1. LaCuZnGa<sub>2</sub> in I-4m2: PBEsol (remark: without LO-TO splitting) highest phonon wavenumber at q = 0 (without LO–TO splitting) 215 cm⁻¹
2. full-Heusler Ni<sub>2</sub>HfSn in Fm-3m: r²SCAN per-axis rms displacement of Ni atoms from equilibrium at 0 K 0.052 angstrom, per-axis rms displacement of Hf atoms from equilibrium at 0 K 0.030 angstrom, per-axis rms displacement of Sn atoms from equilibrium at 0 K 0.034 angstrom